DFT (r2SCAN) predicts that Hf2V2Rh (space group I4/mmm) (remark: metallic, and in good metals electrons carry most of the heat) has a bulk over shear modulus of 2.30, a longitudinal sound speed of 4.44 km/s, a transverse sound speed of 2.33 km/s, a mean sound speed of 2.61 km/s, a Debye temperature of 303 K and a minimum lattice thermal conductivity of 0.77 W/(m K). r2SCAN with spin–orbit coupling predicts that ZnInGaO$_{4}$ (indium gallium zinc oxide) (space group #63) has a undoped Seebeck coefficient with scattering by density of states (900 K) of -850 μV/K. r2SCAN with spin–orbit coupling gives NaZnF3 (space group Pnma) a valence spin splitting of 0.00 meV, a valence spin splitting coefficient α of 0.00 eV Å, a conduction spin splitting of 0.00 meV and a conduction spin splitting coefficient α of 0.00 eV Å. DFT (r2SCAN) gives Al$_{2}$Cu$_{3}$Th (space group #65) a colour CIELAB (L*) of 82, a colour CIELAB (a*) of -1, a colour CIELAB (b*) of 1 and a colour CIELAB (C*) of 2. DFT (r2SCAN) gives BaO$_{7}$Sn$_{2}$Zn$_{2}$ (space group #139) a highest phonon frequency of 775 cm-1, a highest longitudinal phonon frequency at gamma of 775 cm-1, a mean phonon frequency of 303 cm-1, a Debye temperature of the mean phonon frequency of 582 K, a widest phonon gap of 21 cm-1 and a zero point energy of 56.4 meV/atom. r2SCAN shifted to the HSE06 gap gives GdYO2Te (space group I4mm) a refractive index at long wavelengths of 2.53, an electronic permittivity of 6.40, a refractive index at 589 nm of 2.73, a birefringence at long wavelengths of 0.233, a birefringence at 589 nm of 0.354 and an onset of direct absorption at 1 per μm of 2.84 eV. Measurements on unstrained InN (wurtzite, P63mc) find a band gap of 0.69 eV (0 K). mTASK gives wurtzite indium nitride (space group #186) (-3% isotropic strain within the (10$\bar{1}$0) plane) a theoretical band gap of 0.46 eV. DFT (r2SCAN) gives Ag$_{5}$F$_{2}$Se$_{2}$ (space group #12) an interband ε2 (3 eV) of 4.1 and an interband ε2 (5 eV) of 4.9. DFT (r2SCAN) predicts that Co$_{6}$Hf$_{5}$Zr (space group #71) has a volume of 16.0 Å³/atom. DFT (r2SCAN) gives Sr3FeN3 (space group P63/m) (remark: may be too low, without LO-TO splitting) a highest phonon frequency of 760 cm-1. DFT (r2SCAN) predicts that a random alloy of Ta$_{x}$Nb$_{1-x}$ON (x = 0.5) (space group #14) has a volume of 10.7 Å³/atom. Measurements on unstrained PdS (tetragonal, P42/m) find a = 6.43, c = 6.63 Å and a density of 6.6 g/cm³ (298.15 K). hybrid DFT (HSE06) gives tetragonal palladium sulfide (-1.2% uniaxial strain parallel to [100]) a lattice constant c of 6.635 Å, a density of 6.716 g/cm³, a mean distance to the nearest neighbour of 2.323 Å, a shortest distance from Pd to its first shell of neighbours of 2.310 Å, a longest distance from Pd to its first shell of neighbours of 2.350 Å and a mean transverse strain of 0.416 %.